- Ba2Ta2O7 (Cmcm): r2SCAN, harmonic ratio of the lowest phonon gap's upper edge to its lower (1 if there is no gap) by r2SCAN 1.04, zero-point energy by r2SCAN 59.3 meV per atom, vibrational entropy at 298 K by r2SCAN 258 J/(mol K)
- TiSiO4 (P2/c): GGA-PBEsol lowest optical phonon at the zone centre (negative if imaginary) 183.1 cm⁻¹, mean electronic relative permittivity 5.794, mean linear thermal expansion coefficient at 300 K 5.019 10⁻⁶/K, mean Grüneisen parameter at 300 K 1.274, heat capacity at constant pressure at 300 K 100.02 J/(mol K), entropy at 298.15 K 72.00 J/(mol K)
- La6RuAg5 (Cmmm, no. 65): r²SCAN energy above hull 34 meV/atom, cohesive energy 3.95 eV/atom, states at Fermi level 0.92 per eV per atom, unenhanced Sommerfeld coefficient 25.9 mJ/(mol K²), density 7.64 g/cm³
- WCrFeAl (F-43m, no. 216): PBEsol+DMFT electronic heat capacity coefficient γ 17.364 mJ/(mol K²)
- Mg3AgSn2 (P4/mmm, no. 123): r²SCAN energy above hull 108 meV/atom, cohesive energy 2.52 eV/atom, states at Fermi level 0.41 per eV per atom, unenhanced Sommerfeld coefficient 5.76 mJ/(mol K²), density 5.33 g/cm³, formation energy with spin-orbit coupling -0.098 eV/atom
- HfZr3C4 (Pm-3m): r²SCAN isochoric heat capacity (50 K) 16.0 J/(mol K), isochoric heat capacity (100 K) 56.0 J/(mol K), isochoric heat capacity (200 K) 116.8 J/(mol K), isochoric heat capacity (298 K) 150.4 J/(mol K), isochoric heat capacity (600 K) 184.8 J/(mol K), isochoric heat capacity (1000 K) 193.6 J/(mol K)
- Ni7Au2 (P-62m, no. 189): PBEsol+DMFT electronic heat capacity coefficient γ 225.99 mJ/(mol K²)
- Ba2Pt2Au (C2/c, no. 15): r²SCAN energy above hull 57 meV/atom, cohesive energy 4.59 eV/atom, states at Fermi level 0.29 per eV per atom, unenhanced Sommerfeld coefficient 3.35 mJ/(mol K²), density 11.01 g/cm³, formation energy with spin-orbit coupling -0.778 eV/atom
- Ti2PbC (P6_3/mmc, no. 194): r2SCAN, harmonic ratio of the lowest phonon gap's upper edge to its lower (1 if there is no gap) by r2SCAN 1.56, zero-point energy by r2SCAN 53.2 meV per atom, vibrational entropy at 298 K by r2SCAN 100.0 J/(mol K)
- Er2MnC4 (P-1, no. 2): r²SCAN energy above hull 20 meV/atom, states at Fermi level 0.25 per eV per atom, unenhanced Sommerfeld coefficient 4.20 mJ/(mol K²), density 8.10 g/cm³, net moment without 4f moments 0.00 μB per formula unit
- TaFe3 (Fm-3m, no. 225): r²SCAN energy above hull 48 meV/atom, cohesive energy 5.50 eV/atom, states at Fermi level 0.58 per eV per atom, unenhanced Sommerfeld coefficient 5.48 mJ/(mol K²), density 11.18 g/cm³, formation energy with spin-orbit coupling -0.022 eV/atom
- MnFe15 (Pm-3m, no. 221): r²SCAN vibrational entropy (50 K) 16 J/(mol K), vibrational entropy (100 K) 94 J/(mol K), vibrational entropy (200 K) 277 J/(mol K), vibrational entropy (298 K) 414 J/(mol K), vibrational entropy (600 K) 678 J/(mol K), vibrational entropy (1000 K) 880 J/(mol K)
- Rb3LiU2Te6 (C2/m, no. 12): r2SCAN+rVV10 energy above hull 12 meV/atom, cohesive energy 3.78 eV/atom, states at Fermi level 0.21 per eV per atom, unenhanced Sommerfeld coefficient 6.0 mJ/(mol K²), density 5.62 g/cm³, formation energy with spin-orbit coupling -1.200 eV/atom
- Nb3WO8 (R3m, no. 160): PBEsol+DMFT electronic heat capacity coefficient γ 40.67 mJ/(mol K²)
- RuZn3 (I4/mmm, no. 139): r²SCAN energy above hull 0.0 meV/atom, cohesive energy 2.85 eV/atom, states at Fermi level 0.20 per eV per atom, unenhanced Sommerfeld coefficient 1.84 mJ/(mol K²), density 9.14 g/cm³
- SrYbPBr (R3m, no. 160): r2SCAN+rVV10 energy above hull 39 meV/atom, cohesive energy 4.09 eV/atom, states at Fermi level 0.53 per eV per atom, unenhanced Sommerfeld coefficient 5.00 mJ/(mol K²), density 5.55 g/cm³, formation energy with spin-orbit coupling -1.774 eV/atom
- Y3Mg4Rh4 (Immm): r²SCAN energy above hull 80 meV/atom, cohesive energy 4.28 eV/atom, states at Fermi level 0.38 per eV per atom, unenhanced Sommerfeld coefficient 9.9 mJ/(mol K²), density 5.85 g/cm³
- Sc6Ga2C (Fm-3m, no. 225): PET-OMAD-S (machine-learned potential) lowest optical phonon at the zone centre (negative if imaginary) 52.64 cm⁻¹, mean linear thermal expansion coefficient at 300 K 10.58 10⁻⁶/K, mean Grüneisen parameter at 300 K 1.190, heat capacity at constant pressure at 300 K 204.30 J/(mol K), entropy at 298.15 K 265.59 J/(mol K)
- SrIrSi (P213): r²SCAN energy above hull 33 meV/atom, cohesive energy 5.32 eV/atom, states at Fermi level 0.70 per eV per atom, unenhanced Sommerfeld coefficient 4.92 mJ/(mol K²), density 7.52 g/cm³, formation energy with spin-orbit coupling -0.770 eV/atom
- Pt13In9 phase: r²SCAN volume change on forming from the elements -10.60 %, heat of formation -1120.9 kJ/mol, energy above competing phases 117.3 kJ/mol
- Mn2Pd9Cu (P4/mmm): r²SCAN energy above hull 12 meV/atom, cohesive energy 4.20 eV/atom, states at Fermi level 0.87 per eV per atom, unenhanced Sommerfeld coefficient 24.6 mJ/(mol K²), density 10.71 g/cm³
- MnSi (Pm-3m): PET-OMAD-S (machine-learned potential) mean linear thermal expansion coefficient at 300 K 9.482 10⁻⁶/K, mean Grüneisen parameter at 300 K 1.993, heat capacity at constant pressure at 300 K 43.24 J/(mol K), entropy at 298.15 K 41.32 J/(mol K); vs expt.: MnSi (P213): heat capacity = 45.93 J/(mol K) (298.15 K), standard entropy = 11.096 cal/(mol K) (298 K)
- Ag6NiCl12 (R-3, no. 148): r2SCAN+U+rVV10 energy above hull 44 meV/atom, states at Fermi level 0.45 per eV per atom, unenhanced Sommerfeld coefficient 20.3 mJ/(mol K²), density 4.45 g/cm³
- CuIn3As2Se2 (P-4m2, no. 115): r²SCAN mean linear thermal expansion coefficient at 300 K 7.481 10⁻⁶/K, mean Grüneisen parameter at 300 K 0.876, heat capacity at constant pressure at 300 K 191.92 J/(mol K), entropy at 298.15 K 314.00 J/(mol K)
- Co3Ti2Si (P-3m1, no. 164): PBEsol+DMFT electronic heat capacity coefficient γ 26.034 mJ/(mol K²)
- YNi2Cu3 (P6/mmm, no. 191): r²SCAN energy above hull 0.0 meV/atom, cohesive energy 4.43 eV/atom, states at Fermi level 0.35 per eV per atom, unenhanced Sommerfeld coefficient 5.04 mJ/(mol K²), density 7.91 g/cm³
- ZnBe2Te3 (Cc, no. 9): r2SCAN, quasi-harmonic to first order, at constant pressure, with the electrons' part, if any heat capacity at constant pressure at 300 K by r2SCAN 133.2 J/(mol K)
- Zr4Zn2N (Fd-3m, no. 227): r²SCAN energy above hull 28 meV/atom, cohesive energy 5.14 eV/atom, states at Fermi level 0.73 per eV per atom, unenhanced Sommerfeld coefficient 12.04 mJ/(mol K²), density 7.03 g/cm³
- NbVP (Pnma, no. 62): r²SCAN energy above hull 0.0 meV/atom, cohesive energy 5.82 eV/atom, states at Fermi level 0.60 per eV per atom, unenhanced Sommerfeld coefficient 4.26 mJ/(mol K²), density 6.94 g/cm³
- SrRhO3 (Imma, no. 74): PBEsol+DMFT electronic heat capacity coefficient γ 22.855 mJ/(mol K²)
- TiNb2Zn6 (P6/mmm, no. 191): r²SCAN energy above hull 115 meV/atom, cohesive energy 3.07 eV/atom, states at Fermi level 0.42 per eV per atom, unenhanced Sommerfeld coefficient 9.00 mJ/(mol K²), density 7.63 g/cm³
- Sc2FeGeSi (C2/m, no. 12): r²SCAN energy above hull 79 meV/atom, cohesive energy 4.92 eV/atom, states at Fermi level 0.35 per eV per atom, unenhanced Sommerfeld coefficient 4.20 mJ/(mol K²), density 4.79 g/cm³